Computed values

Calculations on tetragonal As2 O2 Sr2 Zn3 [I4/mmm] with r2SCAN shifted to the HSE06 gap yield a refractive index extrapolated to infinite wavelength of 2.82, an ion-clamped dielectric constant of 7.94, an index of refraction at 589 nm of 3.13, a birefringence Δn at long wavelengths of 0.021, a birefringence Δn at 589 nm of 0.021 and a direct absorption edge (α = 1 μm⁻¹) of 1.86 eV.